| compound | symmetry | case | method | lattice thermal conductivity in 100 nm grains [W/(m K)] | isochoric heat capacity [MJ/(m³ K)] |
|---|---|---|---|---|---|
| Ba3P4O13 | P-1, No. 2 | at 300 K | DFT-r2SCAN | 0.68 | 1.84 |